{"formula": "C2H3AuClN", "sg": "P21/m", "case": "at 2 GPa", "xc": "r2SCAN+D3(BJ)", "d_max from Cl to its first coordination shell [Å]": 2.283, "volumetric strain [%]": -10.91}